Computed values

MnRhAs [P$\bar{6}$2m]; DFT-r2SCAN; highest phonon frequency ω$_{max}$: 290 cm^-1; mean vibrational frequency: 158 cm^-1; Debye temperature from the mean phonon frequency: 302 K; largest phonon band gap: 7 cm^-1; vibrational zero-point energy: 29.3 meV atom⁻¹; specific heat c$_{v}$ at 298 K: 0.304 kJ/(kg K)